At the PBEsol+DMFT level, Mo3AlGa2Sb3 [Fmm2] (-2.4% biaxial strain in the (100) plane) shows an electronic specific heat coefficient of 2.610 mJ/(mol K²).

At the PBEsol+DMFT level, W2RuPt [Cmmm, #65] shows an electronic specific heat coefficient of 5.200 mJ/(mol K²).

According to PBEsol+DMFT, an atomically thin sheet of Ni3GaTe2 [P6_3/mmc, #194] (4L) has an electronic specific heat coefficient of 10.668 mJ/(mol K²).

According to PBEsol+DMFT, CoPdAgIn [Pmmm] (+3% shear strain between [001] and [010]) has an electronic specific heat coefficient of 128.48 mJ/(mol K²).

According to PBEsol+DMFT, Rh5Pt4 [I4/mmm, #139] has an electronic specific heat coefficient of 43.614 mJ/(mol K²).

According to PBEsol+DMFT, RuNi6Zn [P4/mmm, #123] has an electronic specific heat coefficient of 36.840 mJ/(mol K²).

At the PBEsol+DMFT level, Y3Ni4As4 [Immm, #71] shows an electronic specific heat coefficient of 12.99 mJ/(mol K²).

At the PBEsol+DMFT level, Pd3Tl2S2 [R-3m, #166] shows an electronic specific heat coefficient of 7.637 mJ/(mol K²).